Q: What does r2SCAN meta-GGA give for Ti<sub>2</sub>Sn [I4/mmm]?
A: The ħω_p (intraband, unscreened) is 2.38 eV, the lowest bulk plasmon energy is 16.88 eV, the α<sub>s</sub> (opaque sample) is 45 %, the VLT (10 nm film) is 24 % and the mean interband ε″ (800–2500 nm) is 37.